First-principles data

At the PBE level, tetragonal CaLa4ZnSe8 (space group I-4) shows a unit cell volume of 740.2 Å³ and a number of formula units Z of 2.
According to HSE06, rhombohedral SbScO3 (space group R3m) has a unit cell volume (hexagonal axes, 15 atoms) of 223.1 Å³.
According to r2SCAN, C15 CaAl2 (space group Fd-3m) has a unit cell volume of 509.1 Å³ and a number of atoms in the cell of 24.
According to HSE06, Pd3Cd (space group Pm-3m) has a unit cell volume of 64.29 Å³ and a number of formula units Z of 1.